First-principles data

formula, symmetry, system, theory, "computed direct gap Eg,dir [eV]", median optical excitation energy [eV]
Ca2Si3O8, C2/m, +1% biaxial strain in the (001) plane, B3PW91, 6.871, 14.82